Simulation summary

Task: estimate the RPBE+D3 result for AuBr (F-43m).
Answer: cell volume 242.1 Å³, number of atoms in the cell 8 and volume per atom 30.27 Å³

Task: estimate the PBE+D3 result for KB₃O₅ (P2₁/c, monoclinic).
Answer: cell volume 1314 Å³, number of atoms in the cell 108 and volume per atom 12.17 Å³

Task: estimate the DFT-r2SCAN result for TaRhNi₄ (F-43m, cubic).
Answer: cell volume (24 atoms) 285.8 Å³

Q: What does DFT-r2SCAN give for Cu2InVS4 (Ama2)?
A: The cell volume is 719.0 Å³ and the number of formula units Z is 4.

Task: estimate the GAM result for rocksalt GeC (Fm-3m, cubic).
Answer: cell volume 82.04 Å³ and number of formula units Z 4

Task: estimate the HSE06+D3 result for C₂₀H₁₆Br₂ (P-1, triclinic).
Answer: cell volume (Z = 1) 404.8 Å³

Q: What does DFT-r2SCAN give for FrRb₂F₃ (Immm, orthorhombic)?
A: The cell volume is 296.8 Å³ and the number of formula units Z is 2.

Q: What does PBE+D3(BJ) give for ordered SnSe₀.₅S₁.₅ (P-3m1, trigonal)?
A: The cell volume is 280.1 Å³ and the number of atoms in the cell is 12.

Task: estimate the DFT-PBEsol result for WAs₂ (C2/m, monoclinic).
Answer: cell volume (Z = 4) 200.8 Å³

Q: What does r2SCAN+U give for NiMoO₄(OH) (P-1, triclinic)?
A: The cell volume (Z = 2) is 197.4 Å³.

Task: estimate the DFT-PBEsol result for monoclinic ZrO2 (P21/c).
Answer: cell volume (Z = 4) 139.6 Å³

Task: estimate the DFT-HSE06 result for Ca₂AgCuAs₂ (P-6m2, hexagonal).
Answer: cell volume (6 atoms) 128.7 Å³